Simulation summary

crystal  space group  theory  result
LaF3  P63/mmc  SevenNet-0 (machine-learned potential)  volume of the conventional unit cell 112.3 Å³; number of formula units Z 2
AsTeI  Pmn21  r2SCAN+rVV10  volume of the conventional unit cell 194.3 Å³; number of atoms in the cell 6
SrHf2O4F2  Pbcn  r2SCAN+rVV10  volume of the conventional unit cell 452.2 Å³; number of atoms in the cell 36; volume per atom 12.56 Å³
AgPdTe4  P-3m1  rev-vdW-DF2  volume of the conventional unit cell 152.7 Å³; number of atoms in the cell 6